DFT results

trigonal Li2UN2 in P-3m1; HSE06; calculated bandgap energy 1.6 eV
rhombohedral SrIrPd2Al4 in R-3m; r2SCAN; calculated bandgap energy 0.0 eV